| compound | space group | method | result |
|---|---|---|---|
| BaFeSeO6 | P312 | SevenNet-l3i5 (machine-learned potential) | unit-cell volume 132.0 Å³; number of formula units Z 1 |
| TaVN<sub>2</sub> | Cmc2<sub>1</sub> | PBEsol | unit cell volume (16 atoms) 153.3 Å³ |
| PbCdSn<sub>2</sub>Se<sub>4</sub> | Pmmm | r²SCAN | cell volume (Z = 1) 213.6 Å³ |
| B2 NiMn | Pm-3m | mBEEF | unit cell volume (Z = 1) 24.71 Å³; volume per atom 12.36 Å³ |
| Bi2OCl2F2 | P21/m | r2SCAN+rVV10 | unit-cell volume 248.6 Å³; number of atoms in the cell 14; volume per atom 17.76 Å³ |
| PbCaNb<sub>2</sub>O<sub>6</sub> | P4/mmm | PBEsol | conventional cell volume (Z = 1) 128.9 Å³ |
| ZrTe | Fm-3m | MACE-MPA-0 (machine-learned potential) | unit cell volume (Z = 4) 205.4 Å³; volume per atom 25.68 Å³ |
| V3Ni2 | C2/c | HSE06 | unit-cell volume 238.0 Å³; number of atoms in the cell 20 |
| CdRh<sub>2</sub>Se<sub>4</sub> | C2/m | PBEsol | unit cell volume 293.2 Å³; number of atoms in the cell 14 |
| Hf(AsO<sub>4</sub>)Cl | P4/n | r²SCAN | cell volume 233.5 Å³; number of atoms in the cell 14; volume per atom 16.68 Å³ |
| CdBeV<sub>4</sub>O<sub>8</sub> | F-43m | LDA | volume of the unit cell (56 atoms) 526.7 Å³; volume per atom 9.405 Å³ |
| Rb<sub>2</sub>NaEuBr<sub>6</sub> | Fm-3m | r2SCAN+rVV10 | conventional cell volume 1418 Å³; number of formula units Z 4 |
| LaYMn2Al6 | Fm-3m | mBEEF | unit cell volume 744.7 Å³; number of atoms in the cell 40; volume per atom 18.62 Å³ |
| NbV<sub>2</sub>As | Cmcm | PBEsol | volume of the conventional unit cell 235.1 Å³; number of formula units Z 4 |
| Bi<sub>2</sub>Sb<sub>2</sub>As<sub>3</sub>Br<sub>3</sub> | Cm | PBE+D3(BJ) | unit cell volume 564.8 Å³; number of atoms in the cell 20 |
| H<sub>5</sub>O<sub>2</sub>I | Cm | r2SCAN+rVV10 | unit cell volume 205.1 Å³; number of atoms in the cell 16; volume per atom 12.82 Å³ |
| ZrZnGa | C2/m | PBEsol | volume of the conventional unit cell (Z = 4) 200.1 Å³ |
| TbNi4Cu | Cmmm | r²SCAN | volume of the conventional unit cell 161.2 Å³; number of formula units Z 2; volume per atom 13.43 Å³ |
| CaLaCu | Cmcm | PBEsol | volume of the unit cell 350.4 Å³; number of atoms in the cell 12; volume per atom 29.20 Å³ |
| Ta<sub>6</sub>GaGe | Pm-3 | PBE | volume of the unit cell (Z = 1) 139.5 Å³; volume per atom 17.44 Å³ |
| hcp Cu | - | PBE | unit-cell volume 23.75 Å³; number of atoms in the cell 2 |
| CdSe | Cmc2<sub>1</sub> | Stillinger-Weber (force field) | cell volume V (8 atoms) 221.4 Å³ |
| Th<sub>2</sub>Sn | P6<sub>3</sub>/mmc | r²SCAN | conventional cell volume 181.0 Å³; number of formula units Z 2; volume per atom 30.16 Å³ |
| Sc<sub>4</sub>SnTe<sub>4</sub> | C2/m | PET-OMAD-S (machine-learned potential) | unit cell volume 483.8 Å³; number of atoms in the cell 18 |
| RaCa7Nb8O24(O2)4 | P1 | r²SCAN | unit-cell volume 697.9 Å³; number of formula units Z 1 |
| SrMg<sub>3</sub>Cu<sub>2</sub> | P6/mmm | OFR2 | volume of the unit cell (Z = 1) 129.3 Å³ |
| NiIr<sub>2</sub> | Immm | r²SCAN | cell volume (6 atoms) 78.24 Å³ |
| SrAlPuO<sub>6</sub> | P-31c | r²SCAN | volume of the unit cell (18 atoms) 252.0 Å³ |
| SrO | P4/nmm | PBEsol | unit-cell volume 65.76 Å³; number of atoms in the cell 4 |
| Sn<sub>4</sub>SbTe<sub>2</sub> | R-3m | r²SCAN | volume of the conventional unit cell (hexagonal axes) 1441 Å³; number of atoms in the cell 42; volume per atom 34.32 Å³ |
| AuCuSn8 | C222 | SevenNet-l3i5 (machine-learned potential) | volume of the unit cell (Z = 2) 509.4 Å³ |
| Bi2FeO6 | P42/mnm | r2SCAN+U | unit-cell volume (18 atoms) 235.8 Å³ |